Calculated properties

At the r²SCAN+rVV10 with HSE06 band edges level, Mg on La's site in SrLaAgSe2S in Cmcm (remark: further charges may be stable) shows a (0/1−) acceptor level above the valence band of 0.33 eV and a (0/1−) acceptor level below the conduction band of 1.98 eV.
According to r²SCAN+U, CoGa2TeO8 in Cmmm has a Curie–Weiss θ of -21 K.